With r2SCAN, we obtain for tetragonal La2AuAl7 (space group P4mm, tetragonal) a Re ε_r at 633 nm wavelength of -3.0 and an optical dielectric constant (imaginary part, 633 nm) of 27.
Calculations on orthorhombic Ba3Pt2Au3 (space group Cmcm, orthorhombic) with r2SCAN yield a Re ε_r at 633 nm wavelength of 3.5 and an optical dielectric constant (imaginary part, 633 nm) of 11.
Calculations on Ba2CaSn2Sb4 (space group C2/m) with r2SCAN+rVV10 yield a Re ε_r at 633 nm wavelength of 11 and an optical dielectric constant (imaginary part, 633 nm) of 12.
Calculations on monoclinic Y4SiSeS2 (space group P2/m, monoclinic) with r2SCAN yield a Re ε_r at 633 nm wavelength of 3.1 and an optical dielectric constant (imaginary part, 633 nm) of 6.1.